Computed values

compound & space group & system & lab value & functional & remark & result \\
\hline
double perovskite Ba2ZnWO6 & - & - & - & MS2 & - & theoretical band gap 3.24 eV \\
monoclinic ScSi2 & C2/m & - & - & r²SCAN & - & unscreened plasma energy of free electrons 2.69 eV; least unscreened plasma energy over polarisations 2.46 eV; lowest plasmon 16.81 eV; sunlight absorbed by an opaque piece 44 %; daylight through a 10 nm film 22 %; width of hyperbolic range 0.00 eV \\
orthorhombic RbAuS & Cmcm & - & - & r²SCAN + SOC & - & valence spin splitting 0.00 meV; valence spin splitting coefficient α 0.00 eV Å; conduction spin splitting 0.00 meV; conduction spin splitting coefficient α 0.00 eV Å \\
Y2MgS4 & Cmc21 & - & Y2MgS4 (phase not stated): band gap 2.38 eV (monoclinic) & HSE06 & - & theoretical least direct gap 2.70 eV; theoretical band gap with spin-orbit coupling 2.21 eV \\
hexagonal Ho5Rh3 & P6_3/mcm & - & - & r²SCAN & - & net moment without 4f moments 0.57 μB per formula unit; magnetisation without 4f moments 0.037 T; spin polarisation at Fermi level percent without 4f moments 10 \\
NaY(PO4)F & C2/m & Mg on Y's site & - & r²SCAN with HSE06 band edges & further charges may be stable & zero phonon line (electron capture at charge 0) 5.67 eV; relaxation energy (electron capture at charge 0) 1.46 eV; mean phonon energy (electron capture at charge 0) 84 meV; lower bound on the Huang Rhys factor (electron capture at charge 0) 17.4; classical barrier to nonradiative capture (electron capture at charge 0) 3.02 eV; emission peak if radiative (electron capture at charge 0) 4.20 eV \\
orthorhombic Cd2ZnSe2S & Cmc2_1 & - & - & DD-RSH-CAM with spin-orbit coupling & - & theoretical excess of the least direct gap over the band gap by DD-RSH-CAM 0.00 eV \\
rhombohedral ScHCl & R-3m & - & - & r²SCAN+rVV10 & - & states at the Fermi level 0.20 per eV per atom \\
film of Rh(111) on polar orthorhombic hafnia-type HfO2(110) & - & - & - & r²SCAN+rVV10 & - & spacing 2.09 Å \\
La2AuSb4 & P-4m2 & - & - & r²SCAN+rVV10 & - & interband ε2 (0.5 eV) 28; interband ε2 (0.75 eV) 28; interband ε2 (1 eV) 21; interband ε2 (1.25 eV) 11; interband ε2 (1.5 eV) 10; interband ε2 (2 eV) 9.4 \\
cubic Ni6Al2B & Fm-3m & - & - & r²SCAN & - & density 7.24 g/cm³; energy above competing phases 13 meV/atom; cohesive energy 5.04 eV/atom; states at Fermi level 0.53 per eV per atom \\
trigonal Ba3Si6O12N2 & P-3 & - & - & r²SCAN+rVV10 & - & bulk modulus 82 GPa \\
tetragonal Au8Li & I4/mmm & with the lattice vectors of Pt8Li & - & MACE-MPA-0 (machine-learned potential) & - & bulk modulus 280 GPa \\
orthorhombic Rb2SnO2S & Cmcm & - & - & r²SCAN shifted to the HSE06 gap & - & refractive index at 589 nm (along a) 1.85; refractive index at 589 nm (along b) 1.94; refractive index at 589 nm (along c) 1.89 \\
tetragonal RuNiCuAl3 & P4mm & - & - & r²SCAN & - & density of states within about 0.2 eV of the Fermi level 0.367 states/eV per atom \\
rhombohedral Sn2Se3 & R-3m & - & - & rVV10 & without LO-TO splitting & highest zone-center phonon 186 cm⁻¹ \\
rock-salt YN & - & (110) biaxial strain, ε = -0.8% & - & PBEsol & without LO-TO splitting & highest zone-center phonon 219 cm⁻¹ \\
β-BaCu2S2 & - & - & - & r²SCAN & - & electron effective mass 0.33 electron masses \\
glassy (HfO2)0.605(SiO2)0.314(Sc2O3)0.081 & - & - & - & r²SCAN+rVV10 & a learned potential made the glass & mean Born charge (Hf) 4.80 e; mean Born charge (O) -2.21 e; mean Born charge (Sc) 3.75 e; mean Born charge (Si) 3.49 e \\
orthorhombic CaSc2O4 & Pnma & - & - & r²SCAN + SOC & - & valence spin splitting 0.00 meV; valence spin splitting coefficient α 0.00 eV Å; conduction spin splitting 0.00 meV; conduction spin splitting coefficient α 0.00 eV Å \\
monoclinic PdTeO3 & P2_1/m & - & - & HSE06 & - & theoretical least direct gap 2.47 eV; theoretical band gap with spin-orbit coupling 2.02 eV; theoretical least direct gap with spin-orbit coupling 2.43 eV \\
C18H12O14Y2 & P-1 & - & - & r²SCAN+rVV10 & - & distance to the next valence band 0.28 eV \\
monoclinic CaAgSn2S4 & P2/m & - & - & r²SCAN & - & states at Fermi level with spin-orbit coupling 0.23 per eV per atom \\
monoclinic Lu2VMnC3 & Cm & double counting: fixed, bands: r2scan, kelvin: 600 & - & r²SCAN+DMFT at 600 K with a fixed double counting & - & magnetic ions' share of the states at the poorer edge of the gap by DMFT, taken as 0 if there is no gap or a wide band sets it 0.00 % \\